{"compound": "CdZnSe2", "space_group": "P3m1", "method": "PBEsol", "standard entropy at 298.15 K [J/(mol K)]": 160.92}
{"compound": "matlockite (PbFCl)", "method": "PBEsol", "standard entropy at 298.15 K [J/(mol K)]": 118.05, "measured": "standard entropy 121.8 J/(mol K) (298 K)"}
{"compound": "rutile SnO2", "system": "relaxed from the Pnnm structure", "method": "PBEsol", "standard entropy at 298.15 K [J/(mol K)]": 56.10, "measured": "standard entropy 49 J/(mol K) (tetragonal, 298.15 K)"}
{"compound": "α-CuGaO2", "system": "under an applied pressure of 10 GPa", "method": "PBEsol", "standard entropy at 298.15 K [J/(mol K)]": 78.64, "measured": "CuGaO2 (R-3m) at ambient pressure: standard entropy 83.3 J/(mol K) (298 K)"}
{"compound": "AlCl3", "space_group": "R-3c", "method": "PBEsol", "standard entropy at 298.15 K [J/(mol K)]": 111.32, "measured": "AlCl3 (C2/m): standard entropy 110.67 J/(mol K) (298 K)"}
{"compound": "Hf2Ge", "space_group": "I4/mcm", "method": "PET-OMAD-S (machine-learned potential)", "standard entropy at 298.15 K [J/(mol K)]": 113.28}
{"compound": "TlYS2", "space_group": "R-3m", "method": "PBEsol", "standard entropy at 298.15 K [J/(mol K)]": 155.00}
{"compound": "GeSi2", "space_group": "P3m1", "method": "PBEsol", "standard entropy at 298.15 K [J/(mol K)]": 70.98}
{"compound": "AgCuAl", "space_group": "P3m1", "method": "PET-OMAD-S (machine-learned potential)", "standard entropy at 298.15 K [J/(mol K)]": 99.06}
{"compound": "NaYS2", "space_group": "R-3m", "system": "at 1 GPa", "method": "PBEsol", "standard entropy at 298.15 K [J/(mol K)]": 118.44}
{"compound": "CaPt5", "space_group": "P6/mmm", "method": "PBEsol", "standard entropy at 298.15 K [J/(mol K)]": 248.10}
{"compound": "YGaN2", "space_group": "P3m1", "method": "PET-OMAD-S (machine-learned potential)", "standard entropy at 298.15 K [J/(mol K)]": 86.72}
{"compound": "MgZnTe2", "space_group": "P3m1", "method": "PBEsol", "standard entropy at 298.15 K [J/(mol K)]": 162.12}
{"compound": "TaHfC2", "space_group": "R-3m", "method": "PET-OMAD-S (machine-learned potential)", "standard entropy at 298.15 K [J/(mol K)]": 81.16}
{"compound": "wurtzite ZnTe", "space_group": "P63mc", "system": "at 1.5 GPa", "method": "PBEsol", "standard entropy at 298.15 K [J/(mol K)]": 81.20, "measured": "ZnTe (zincblende, F-43m) at ambient pressure: standard entropy 18.68 cal/(mol K) (298 K)"}
{"compound": "wurtzite BeTe", "space_group": "P6_3mc", "method": "PET-OMAD-S (machine-learned potential)", "standard entropy at 298.15 K [J/(mol K)]": 52.84}
{"compound": "Pd2In3", "space_group": "P-3m1", "method": "PET-OMAD-S (machine-learned potential)", "standard entropy at 298.15 K [J/(mol K)]": 210.55}
{"compound": "Ir3Ni", "space_group": "P-6m2", "method": "PBEsol", "standard entropy at 298.15 K [J/(mol K)]": 141.12}
{"compound": "AlBP2", "space_group": "R3m", "method": "PET-OMAD-S (machine-learned potential)", "standard entropy at 298.15 K [J/(mol K)]": 66.32}
{"compound": "BeZnS2", "space_group": "R3m", "method": "PET-OMAD-S (machine-learned potential)", "standard entropy at 298.15 K [J/(mol K)]": 88.48}
{"compound": "Zn2SSe", "space_group": "P3m1", "method": "PET-OMAD-S (machine-learned potential)", "standard entropy at 298.15 K [J/(mol K)]": 131.88}
{"compound": "layered LiRhO2", "space_group": "R-3m", "method": "PET-OMAD-S (machine-learned potential)", "standard entropy at 298.15 K [J/(mol K)]": 69.84}
{"compound": "In2PN", "space_group": "R3m", "method": "PET-OMAD-S (machine-learned potential)", "standard entropy at 298.15 K [J/(mol K)]": 113.32}
{"compound": "hexagonal close-packed Os", "method": "PBEsol", "standard entropy at 298.15 K [J/(mol K)]": 31.88, "measured": "standard entropy 32.6 J/(mol K) (298.15 K)"}